Simulation summary

DFT-PBEsol predicts that YAlN2 (space group P3m1) (+3% biaxial strain in the (0001) plane) has an elastic stiffness constant C$_{33}$ of 157.6 GPa, an elastic stiffness constant C$_{44}$ of 55.34 GPa, a strain energy of 11.58 meV per atom, a mean biaxial stress (tension positive) of 4.297 GPa, a Hill-averaged Poisson ratio of 0.346 and a longitudinal sound velocity v$_l$ (polycrystalline) of 6.648 km s⁻¹.
DFT-PBEsol predicts that RuCoNiAl$_3$ (space group #99) has an elastic stiffness constant C$_{33}$ of 336.2 GPa, an elastic stiffness constant C$_{44}$ of 126.4 GPa, an unscreened plasma energy averaged over polarisation directions of 4.061 eV, an ab-plane unscreened plasma frequency of 4.365 eV, an intraband plasma frequency ω$_p$ (E ∥ c) of 3.371 eV and a (ρλ)_avg over directions of 15.47 10⁻¹⁶ Ω m².
DFT-PBEsol predicts that CdPdF$_6$ (space group #148) has an elastic stiffness constant C$_{33}$ of 62.63 GPa, an elastic stiffness constant C$_{44}$ of 30.75 GPa, a Hill-averaged Poisson ratio of 0.263, a longitudinal sound velocity v$_l$ (polycrystalline) of 3.179 km s⁻¹, a polycrystalline transverse sound velocity of 1.803 km s⁻¹ and a Debye temperature (elastic) of 250.0 K.
DFT-r2SCAN predicts that RuIr (space group P4/mmm) (on the lattice of NbIr) has an elastic stiffness constant C$_{33}$ of 369.3 GPa, an elastic stiffness constant C$_{44}$ of 178.8 GPa, an unscreened plasma energy averaged over polarisation directions of 8.939 eV, an ab-plane unscreened plasma frequency of 9.083 eV, an intraband plasma frequency ω$_p$ (E ∥ c) of 8.645 eV and a (ρλ)_avg over directions of 4.229 10⁻¹⁶ Ω m².